First-principles data

With DFT (r2SCAN), we obtain for Eu$_3$ReO$_6$(BO$_3$) (space group P6$_3$, no. 173) a site-resolved magnetic moment (Eu) of 6.19 μ_B and a site-resolved magnetic moment (Re) of 0.04 μ_B.
With r2SCAN+rVV10 with HSE06 band edges, we obtain for 1L-GaS/1L-MoTeS a conduction-band edge of GaS above that of MoTeS of 1.21 eV.
Calculations on La$_2$AuZn$_7$ (space group P$\bar{4}$m2, no. 115) with DFT (r2SCAN) yield an ε$_2$^inter(0.5 eV) of 95, an ε$_2$^inter(0.75 eV) of 48, an ε$_2$^inter(1 eV) of 31, an ε$_2$^inter(1.25 eV) of 26, an ε$_2$^inter(1.5 eV) of 21 and an ε$_2$^inter(2 eV) of 13.
Calculations on a F-on-S substitution in stannite-type Cu$_2$ZnSiS$_4$ with hybrid DFT (HSE06) yield a (+1/-1) level relative to the valence band maximum of 1.81 eV and a (+1/-1) level's depth below the conduction band minimum of 0.74 eV.
With DFT (r2SCAN), we obtain for Ca$_3$Co$_3$N$_5$ (space group P$\bar{1}$, no. 2) a K/G of 2.11, a speed of sound (longitudinal) of 6.61 km s⁻¹, a S-wave velocity V$_S$ of 3.56 km s⁻¹, a mean sound velocity v$_m$ of 3.98 km s⁻¹, a Debye temperature of 506 K and a theoretical minimum κ$_L$ of 1.4 W/mK.
Calculations on Ba$_5$MgAg$_4$ (space group P4/mmm, no. 123) with DFT (r2SCAN) yield a partial DOS of Ba 5d states at E$_F$ per eV and Ba atom of 1.23 and a partial DOS of Ag 4d states at E$_F$ per eV and Ag atom of 0.035.
With DFT (r2SCAN), we obtain for NaZr$_2$BiTe$_2$ (space group R$\bar{3}$m, no. 166) a near-Fermi-level density of states (DOS, window half-width ≈ 0.2 eV) of 0.384 states/eV per atom.
Calculations on CaPdAl$_3$ (space group Pnma, no. 62) with DFT (r2SCAN) yield an energy width ΔE of the hyperbolic window of 0.00 eV and an average interband dielectric loss factor ε″ over the 800–2500 nm band of 44.